Simulation summary

r2SCAN+rVV10 run on La4BiSbS2 (No. 10) finished: volume-specific absorption cross-section σ_abs/V of a small sphere in H₂O (400–700 nm) = 13 μm²/μm³, volume-specific absorption cross-section σ_abs/V of a small sphere in H₂O (700–1350 nm) = 12 μm²/μm³
DFT-r2SCAN run on Ba3Au2In3 (No. 63) finished: volume-specific absorption cross-section σ_abs/V of a small sphere in H₂O (400–700 nm) = 21 μm²/μm³, volume-specific absorption cross-section σ_abs/V of a small sphere in H₂O (700–1350 nm) = 8.5 μm²/μm³
DFT-r2SCAN run on Sr3YIn4 (No. 123) finished: volume-specific absorption cross-section σ_abs/V of a small sphere in H₂O (400–700 nm) = 23 μm²/μm³, volume-specific absorption cross-section σ_abs/V of a small sphere in H₂O (700–1350 nm) = 7.0 μm²/μm³
DFT-r2SCAN run on Mg3Au12Ga (P4/mmm) finished: volume-specific absorption cross-section σ_abs/V of a small sphere in H₂O (400–700 nm) = 24 μm²/μm³, volume-specific absorption cross-section σ_abs/V of a small sphere in H₂O (700–1350 nm) = 2.0 μm²/μm³
DFT-r2SCAN run on VFe4Ni3 (Immm) finished: volume-specific absorption cross-section σ_abs/V of a small sphere in H₂O (400–700 nm) = 10 μm²/μm³, volume-specific absorption cross-section σ_abs/V of a small sphere in H₂O (700–1350 nm) = 3.4 μm²/μm³
DFT-r2SCAN run on Y3Pd2Au (No. 65) finished: volume-specific absorption cross-section σ_abs/V of a small sphere in H₂O (400–700 nm) = 34 μm²/μm³, volume-specific absorption cross-section σ_abs/V of a small sphere in H₂O (700–1350 nm) = 8.6 μm²/μm³
DFT-r2SCAN run on YSc4S6 (No. 63) finished: volume-specific absorption cross-section σ_abs/V of a small sphere in H₂O (400–700 nm) = 13 μm²/μm³, volume-specific absorption cross-section σ_abs/V of a small sphere in H₂O (700–1350 nm) = 21 μm²/μm³
DFT-r2SCAN run on NbVRu (P4/nmm) finished: volume-specific absorption cross-section σ_abs/V of a small sphere in H₂O (400–700 nm) = 7.4 μm²/μm³, volume-specific absorption cross-section σ_abs/V of a small sphere in H₂O (700–1350 nm) = 3.9 μm²/μm³
DFT-r2SCAN run on LaAl8 (No. 139) finished: volume-specific absorption cross-section σ_abs/V of a small sphere in H₂O (400–700 nm) = 6.8 μm²/μm³, volume-specific absorption cross-section σ_abs/V of a small sphere in H₂O (700–1350 nm) = 1.8 μm²/μm³
DFT-r2SCAN run on Cu6Zn5Al (No. 65) finished: volume-specific absorption cross-section σ_abs/V of a small sphere in H₂O (400–700 nm) = 22 μm²/μm³, volume-specific absorption cross-section σ_abs/V of a small sphere in H₂O (700–1350 nm) = 0.66 μm²/μm³
DFT-r2SCAN run on SrIrO3 (No. 167) finished: volume-specific absorption cross-section σ_abs/V of a small sphere in H₂O (400–700 nm) = 20 μm²/μm³, volume-specific absorption cross-section σ_abs/V of a small sphere in H₂O (700–1350 nm) = 10 μm²/μm³
DFT-r2SCAN run on BaRu3Ge6 (No. 63) finished: volume-specific absorption cross-section σ_abs/V of a small sphere in H₂O (400–700 nm) = 10 μm²/μm³, volume-specific absorption cross-section σ_abs/V of a small sphere in H₂O (700–1350 nm) = 5.6 μm²/μm³
DFT-r2SCAN run on CaZn9Al2 (No. 141) finished: volume-specific absorption cross-section σ_abs/V of a small sphere in H₂O (400–700 nm) = 7.3 μm²/μm³, volume-specific absorption cross-section σ_abs/V of a small sphere in H₂O (700–1350 nm) = 2.6 μm²/μm³
DFT-r2SCAN run on HfNiCuAl (P63mc) finished: volume-specific absorption cross-section σ_abs/V of a small sphere in H₂O (400–700 nm) = 11 μm²/μm³, volume-specific absorption cross-section σ_abs/V of a small sphere in H₂O (700–1350 nm) = 7.5 μm²/μm³
DFT-r2SCAN run on Pd3Au4Bi (No. 71) finished: volume-specific absorption cross-section σ_abs/V of a small sphere in H₂O (400–700 nm) = 19 μm²/μm³, volume-specific absorption cross-section σ_abs/V of a small sphere in H₂O (700–1350 nm) = 4.7 μm²/μm³
r2SCAN+rVV10 run on BaZn3Sb3 (No. 148) finished: volume-specific absorption cross-section σ_abs/V of a small sphere in H₂O (400–700 nm) = 9.0 μm²/μm³, volume-specific absorption cross-section σ_abs/V of a small sphere in H₂O (700–1350 nm) = 8.5 μm²/μm³
DFT-r2SCAN run on Ca4ScNb3N8 (R-3m) finished: volume-specific absorption cross-section σ_abs/V of a small sphere in H₂O (400–700 nm) = 6.6 μm²/μm³, volume-specific absorption cross-section σ_abs/V of a small sphere in H₂O (700–1350 nm) = 19 μm²/μm³
DFT-r2SCAN run on Li2Ba3PaO6 (P-3m1) finished: volume-specific absorption cross-section σ_abs/V of a small sphere in H₂O (400–700 nm) = 1.7 μm²/μm³, volume-specific absorption cross-section σ_abs/V of a small sphere in H₂O (700–1350 nm) = 5.7 μm²/μm³
DFT-r2SCAN run on Sc4MgRh2Ga (No. 166) finished: volume-specific absorption cross-section σ_abs/V of a small sphere in H₂O (400–700 nm) = 16 μm²/μm³, volume-specific absorption cross-section σ_abs/V of a small sphere in H₂O (700–1350 nm) = 8.7 μm²/μm³
DFT-r2SCAN run on NiZn2Si2 (No. 12) finished: volume-specific absorption cross-section σ_abs/V of a small sphere in H₂O (400–700 nm) = 9.1 μm²/μm³, volume-specific absorption cross-section σ_abs/V of a small sphere in H₂O (700–1350 nm) = 4.6 μm²/μm³
DFT-r2SCAN run on ErCoGa (No. 62) finished: volume-specific absorption cross-section σ_abs/V of a small sphere in H₂O (400–700 nm) = 16 μm²/μm³, volume-specific absorption cross-section σ_abs/V of a small sphere in H₂O (700–1350 nm) = 6.2 μm²/μm³
DFT-r2SCAN run on La2Pd2Al (No. 71) finished: volume-specific absorption cross-section σ_abs/V of a small sphere in H₂O (400–700 nm) = 22 μm²/μm³, volume-specific absorption cross-section σ_abs/V of a small sphere in H₂O (700–1350 nm) = 5.1 μm²/μm³
DFT-r2SCAN run on ZrCoRu2B (P4/mmm) finished: volume-specific absorption cross-section σ_abs/V of a small sphere in H₂O (400–700 nm) = 6.7 μm²/μm³, volume-specific absorption cross-section σ_abs/V of a small sphere in H₂O (700–1350 nm) = 4.1 μm²/μm³
r2SCAN+rVV10 run on Ba2BiTe4 (No. 12) finished: volume-specific absorption cross-section σ_abs/V of a small sphere in H₂O (400–700 nm) = 24 μm²/μm³, volume-specific absorption cross-section σ_abs/V of a small sphere in H₂O (700–1350 nm) = 6.3 μm²/μm³
DFT-r2SCAN run on Nb6NiSn2 (No. 189) finished: volume-specific absorption cross-section σ_abs/V of a small sphere in H₂O (400–700 nm) = 12 μm²/μm³, volume-specific absorption cross-section σ_abs/V of a small sphere in H₂O (700–1350 nm) = 3.9 μm²/μm³
DFT-r2SCAN run on La4B4Cl5 (No. 12) finished: volume-specific absorption cross-section σ_abs/V of a small sphere in H₂O (400–700 nm) = 14 μm²/μm³, volume-specific absorption cross-section σ_abs/V of a small sphere in H₂O (700–1350 nm) = 11 μm²/μm³
r2SCAN+rVV10 run on InSn4Te5 (No. 166) finished: volume-specific absorption cross-section σ_abs/V of a small sphere in H₂O (400–700 nm) = 8.9 μm²/μm³, volume-specific absorption cross-section σ_abs/V of a small sphere in H₂O (700–1350 nm) = 2.0 μm²/μm³
DFT-r2SCAN run on FeCoZnGe (No. 119) finished: volume-specific absorption cross-section σ_abs/V of a small sphere in H₂O (400–700 nm) = 14 μm²/μm³, volume-specific absorption cross-section σ_abs/V of a small sphere in H₂O (700–1350 nm) = 3.8 μm²/μm³
DFT-r2SCAN run on PdAsS (No. 29) finished: volume-specific absorption cross-section σ_abs/V of a small sphere in H₂O (400–700 nm) = 14 μm²/μm³, volume-specific absorption cross-section σ_abs/V of a small sphere in H₂O (700–1350 nm) = 6.6 μm²/μm³
DFT-r2SCAN run on Ti3FeRu4 (No. 123) finished: volume-specific absorption cross-section σ_abs/V of a small sphere in H₂O (400–700 nm) = 6.7 μm²/μm³, volume-specific absorption cross-section σ_abs/V of a small sphere in H₂O (700–1350 nm) = 2.8 μm²/μm³
r2SCAN+rVV10 run on PdBi2 (No. 139) finished: volume-specific absorption cross-section σ_abs/V of a small sphere in H₂O (400–700 nm) = 12 μm²/μm³, volume-specific absorption cross-section σ_abs/V of a small sphere in H₂O (700–1350 nm) = 5.2 μm²/μm³
r2SCAN+rVV10 run on Ba4RhO2 (No. 63) finished: volume-specific absorption cross-section σ_abs/V of a small sphere in H₂O (400–700 nm) = 23 μm²/μm³, volume-specific absorption cross-section σ_abs/V of a small sphere in H₂O (700–1350 nm) = 3.7 μm²/μm³